Holes in Cu2Al2Te3Se (C2) was studied in r2SCAN with spin–orbit coupling, where its Seebeck coefficient at 900 K (doping 1e+18 per cm³) equals 666 μV/K, its Seebeck coefficient at 900 K (doping 1e+19 per cm³) equals 469 μV/K, its Seebeck coefficient at 900 K (doping 1e+20 per cm³) equals 282 μV/K and its Seebeck coefficient at 900 K (doping 1e+21 per cm³) equals 136 μV/K.